Simulation summary

We ran DFT (r2SCAN) on La2Ti3O9 in P-1 and found that its second-order elastic constant C11 is 239 GPa, its second-order elastic constant C12 is 117 GPa, its second-order elastic constant C13 is 92.7 GPa, its second-order elastic constant C22 is 157 GPa, its second-order elastic constant C23 is 95.8 GPa and its second-order elastic constant C33 is 215 GPa.
When Mg₂Zn₂As₃ in #12 is calculated with DFT (r2SCAN), the 3d orbital population per Zn atom (occupied states) is 10, the barycentre of the filled part of the Zn 3d band referenced to the valence band edge Ev is -7.75 eV, the 4s orbital population per As atom (occupied states) is 1.8, the barycentre of the filled part of the As 4s band referenced to the valence band edge Ev is -11.29 eV, the 4p orbital population per As atom (occupied states) is 4.7 and the barycentre of the filled part of the As 4p band referenced to the valence band edge Ev is -3.20 eV.
When the point defect Ba_Pd in BaPdS₂ in #63 (at the allowed chemical potentials that minimize its formation energy) is calculated with r²SCAN+rVV10 with HSE06 band edges, the E_f(q = 0, EF = E_VBM) is 2.10 eV.
When Sc2Si4O11 in P-1 (-0.8% uniaxial strain along [100]) is calculated with GW (G0W0 from HSE06), the calculated Eg (direct) is 7.677 eV.
We ran DFT (PBEsol) on Mg₃BiClI₂ in #6 and found that its lowest q = 0 optical phonon frequency ν_opt (minus sign if imaginary) is 25.61 cm^-1.
We ran DFT (r2SCAN) on CaLaY₂S₄ in #10 and found that its formation energy from the elements is -2.3 eV/atom.
We ran DFT (r2SCAN) on the (101̄1) LaNiCuAl surface in #160 (outermost layer half a plane of Al, subsurface Ni) and found that its E_vac − EF is 3.9 eV.
We ran DFT (PBEsol) on ordered Ca₃Mg₀.₅Cd₁.₅Ga in #107 and found that its V/N is 26 A^3/atom.
We ran HSE12s on a (110) film of Zr2NbAg (about 7 Å thick, with Cd for the outermost Ag) and found that its calculated VBM–CBM gap is 0.0 eV.
We ran CAM-B3LYP on Cu₂CdSiS₄ in #31 (structure from r2SCAN relaxation) and found that its calculated VBM–CBM gap is 5.1 eV. In experiments on it, the band gap is 2.45 eV (wurtz-stannite, 300 K, indirect).
When the point defect F_O in Na₂BeB₂O₅ in #15 (8f position, fractional coordinates 0.17, 0.09, 0.87, synthesis conditions most favouring the defect) is calculated with r²SCAN with HSE06 band edges, the defect formation energy at mid-gap is 0.81 eV.
When Pt5Li in P4/mmm is calculated with hybrid DFT (HSE06), the formation energy from the elements is -0.2 eV/atom.